First-principles data

crystal; symmetry; case; method; remark; result
Ca12Zn6Sn; #204; -; r²SCAN; -; "shortest Zn–Zn distance 2.50 Å; nearest-neighbour bond length d(Ca–Zn) 2.97 Å; nearest-neighbour bond length d(Ca–Sn) 3.61 Å"
Ba2Nb2O7; C2/m; +3% uniaxial strain along [010], other dimensions held; optB86b-vdW; -; theoretical bandgap 4.24 eV
FePd9Sn2; #123; -; r²SCAN; -; g(EF) 0.46 per eV per atom
Ta2FeB2; #127; -; r²SCAN; -; "shear modulus G 182 GPa; Young's modulus (Y) 447 GPa"
Ir5Pt3; #123; at the lattice parameters of Ir5Rh3; HISS; -; theoretical bandgap 0.00 eV
Zn4B6O12S; I-43m; -; HSE; -; "high-frequency relative permittivity 3.15; index of refraction 1.77; optical anisotropy Δn 0.000; optical reflectivity at photon energies below Eg 0.078; electronic polarizability volume 22.1 Å³ per formula unit"
Mg3Au2Zn4; #12; -; r²SCAN; -; "Re εr at 633 nm wavelength -17; imaginary relative permittivity (2nk) at 633 nm 16"
potassium tetrathionate; #9; sulfur vacancy, 4a position with (x, y, z) = (0.38, 0.14, 0.84); r2SCAN with HSE06 band edges; further charges may be stable; "(0/1-) level relative to the valence band maximum 3.65 eV; (0/1-) level's depth below the conduction band minimum 1.47 eV; (1-/2-) level relative to the valence band maximum 3.79 eV; (1-/2-) level's depth below the conduction band minimum 1.32 eV"